Task: estimate the r²SCAN result for orthorhombic Ba1 F6 O1 Sc2 (Amm2, No. 38).
Answer: modulus of rigidity (G) 44 GPa and E-modulus 116 GPa

Q: What does PBE give for tetragonal Co1 Ir1 O4 (P-42_1m, No. 113)?
A: The modulus of rigidity (G) is 99 GPa and the E-modulus is 261 GPa.

Task: estimate the r²SCAN result for orthorhombic ordered NiSn0.5Ge0.5 (Pmn2_1, No. 31).
Answer: modulus of rigidity (G) 52 GPa and E-modulus 139 GPa

Q: What does r²SCAN give for hexagonal B1 Fe3 Si2 Ti3 (P-62m, No. 189)?
A: The modulus of rigidity (G) is 130 GPa and the E-modulus is 309 GPa.

Task: estimate the r²SCAN result for NiMoN2 (P63/mmc).
Answer: modulus of rigidity (G) 155.8 GPa and E-modulus 395 GPa

Task: estimate the r²SCAN result for LiLuPb (Pnma).
Answer: modulus of rigidity (G) 42 GPa and E-modulus 100 GPa

Task: estimate the r²SCAN+rVV10 result for rhombohedral Au3 Bi2 K3 (R-3m, No. 166).
Answer: modulus of rigidity (G) 12 GPa and E-modulus 31 GPa

Q: What does r²SCAN+U give for cubic Al4 Mn3 O12 Sc1 (Im-3, No. 204)?
A: The modulus of rigidity (G) is 146 GPa and the E-modulus is 363 GPa.

Q: What does r²SCAN give for Sr2Ir3Pt3B4 (P6/mmm)?
A: The modulus of rigidity (G) is 102 GPa and the E-modulus is 263 GPa.

Task: estimate the r²SCAN+U result for monoclinic Ca2 Mn1 O6 Ti1 (P2_1/c, No. 14).
Answer: modulus of rigidity (G) 114 GPa and E-modulus 287 GPa

Task: estimate the r²SCAN result for tetragonal Cu2 Lu1 O4 (I4_1/a, No. 88).
Answer: modulus of rigidity (G) 76 GPa and E-modulus 200 GPa

Task: estimate the PBE result for cubic Gd2 In1 Zn1 (Fm-3m, No. 225).
Answer: modulus of rigidity (G) 25.6 GPa and E-modulus 66 GPa

Task: estimate the r²SCAN result for rhombohedral B1 Be3 C1 (R-3m, No. 166).
Answer: modulus of rigidity (G) 197.9 GPa and E-modulus 446 GPa

Task: estimate the r²SCAN+U result for tetragonal Ba2 Mo1 O6 Ti1 (I4/mmm, No. 139).
Answer: modulus of rigidity (G) 92.4 GPa and E-modulus 236 GPa

Task: estimate the r²SCAN result for tetragonal Fe1 Si3 Ti4 (I4/mcm, No. 140).
Answer: modulus of rigidity (G) 108 GPa and E-modulus 260 GPa

Task: estimate the r²SCAN+rVV10 result for tetragonal Ba1 Be2 N2 (I4/mmm, No. 139).
Answer: modulus of rigidity (G) 104 GPa and E-modulus 251 GPa